Simulation summary

Tm3Mn3Ga2Si (P-62m) | r2SCAN meta-GGA | max. spin moment in a sphere (excl. 4f moments): 3.79 μ_B
Ba2NdMoO6 (C2/m) | r²SCAN+U | max. spin moment in a sphere (excl. 4f moments): 0.52 μ_B
Ba2TmRuO6 (Fm-3m) | r2SCAN meta-GGA | max. spin moment in a sphere (excl. 4f moments): 1.56 μ_B